Computed values

compound; space group; system; theory; remark; result
β-silicon nitride; -; Ce-for-Si substitution; r2SCAN with HSE06 band edges; further charges may be stable; "transition level above valence band (+1/0) 0.63 eV; transition level below conduction band (+1/0) 5.14 eV; transition level above valence band (0/-1) 3.34 eV; transition level below conduction band (0/-1) 2.43 eV; transition level above valence band (-1/-2) 5.72 eV; transition level below conduction band (-1/-2) 0.05 eV"
Ag10Si3S11; P-1; S on Si's site, site 2i at 0.3 0.51 0.3; DFT-HSE06; -; "transition level above valence band (0/-1) 0.73 eV; transition level below conduction band (0/-1) 1.28 eV"
BaSr2O3; Immm; O vacancy, site 2d at 0.5 0 0.5; DFT-HSE06; further charges may be stable; "transition level above valence band (+2/+1) 2.07 eV; transition level below conduction band (+2/+1) 1.85 eV"
monoclinic hafnium oxide; P2₁/c; interstitial H atom; DFT-HSE06; -; "transition level above valence band (+1/-1) 4.03 eV; transition level below conduction band (+1/-1) 1.69 eV"
Al7BN8; Cm; Hf on Al's site, site 4b at 0.34 0.24 0.17; DD-RSH-CAM; -; "transition level above valence band (+1/0) 4.36 eV; transition level below conduction band (+1/0) 1.61 eV; transition level above valence band (0/-1) 4.74 eV; transition level below conduction band (0/-1) 1.22 eV; transition level above valence band (-1/-3) 5.64 eV; transition level below conduction band (-1/-3) 0.32 eV"
AlV₃O₉; C2/c; Cl-for-O substitution, site 8f at 0.17 0.04 0.85; r2SCAN with HSE06 band edges; further charges may be stable; "transition level above valence band (+1/0) 2.64 eV; transition level below conduction band (+1/0) 1.25 eV"
aluminum nitride (AlN); -; As-for-N substitution; PBE0; "As_N can rearrange into a lower defect; at or just beyond a band edge in HSE06"; "transition level above valence band (0/-1) 6.11 eV; transition level below conduction band (0/-1) 0.21 eV"
4H-SiC; P63mc; Be on Si's site next to Ge on Si's site; DFT-r2SCAN; -; "transition level above valence band (0/-1) 0.17 eV; transition level above valence band (-1/-2) 0.83 eV"
Cd2SeS; P-4m2; In on Cd's site; DFT-HSE06; -; "transition level above valence band (+1/0) 1.74 eV; transition level below conduction band (+1/0) 0.02 eV"
magnesium selenate (MgSeO₄); Pnma; F-for-O substitution, site 8d at 0.12 0.05 0.33; DD-RSH-CAM; -; "transition level above valence band (+1/-1) 4.61 eV; transition level below conduction band (+1/-1) 3.83 eV"
BaSi₂O₂N₂; Pbcn; interstitial H atom; DFT-HSE06; -; "transition level above valence band (+1/-1) 3.54 eV; transition level below conduction band (+1/-1) 0.90 eV"
Cu2InAlTe4; I-42m; Mg on Al's site; DFT-HSE06; -; "transition level above valence band (0/-1) 0.05 eV; transition level below conduction band (0/-1) 1.15 eV"